DFT results

## ordered Mg$_{0.375}$Zn$_{0.625}$O (#6)
HSE06 hybrid DFT results
remark: doubtful: it includes the strain energy of another functional's geometry
energy of mixing ΔE$_{mix}$ (reference states: ZnO and MgO, both in space group R3m): -8.038 meV/atom